First-principles data

Q: What does r²SCAN give for Ag3Sn with Pt on 2 of 18 Ag sites and Ga on 1 of 6 Sn sites (remark: it fails the test of stability)?
A: The volume change on forming from the elements is -5.30 %, the heat of formation is -0.0639 eV/atom and the energy above competing phases is 0.078 eV/atom.

Task: estimate the r²SCAN result for Cu5Sn4 with 7 of 15 Cu atoms replaced by Ag and 4 of 12 Sn atoms by Sb (remark: it fails the test of stability).
Answer: volume change on forming from the elements -3.45 %, heat of formation 0.0390 eV/atom and energy above competing phases 0.069 eV/atom